Compound & Symmetry & Theory & Remark & Bulk/shear modulus ratio & P-wave velocity VP [km/s] & S-wave velocity VS [km/s] & Average sound velocity [km/s] & Characteristic Debye temperature Θ [K] & Lower limit of lattice thermal conductivity [W/mK] & experiment \\
\hline
LaYSe2 & R-3m & r²SCAN+rVV10 & metallic, and in good metals electrons carry most of the heat & 2.23 & 4.56 & 2.42 & 2.70 & 272 & 0.60 & - \\
Sr2Pt3GaSi4 & P-4m2 & DFT-r2SCAN & metallic, and in good metals electrons carry most of the heat & 2.65 & 4.55 & 2.28 & 2.56 & 288 & 0.72 & - \\
HP-Bi2O3 & - & DFT-r2SCAN & - & 1.27 & 2.97 & 1.84 & 2.03 & 240 & 0.58 & Bi2O3 (α, P21/c): Debye temperature = 316 K \\
Nb6PtSb & Pm-3 & DFT-r2SCAN & metallic, and in good metals electrons carry most of the heat & 2.84 & 5.17 & 2.53 & 2.84 & 323 & 0.83 & - \\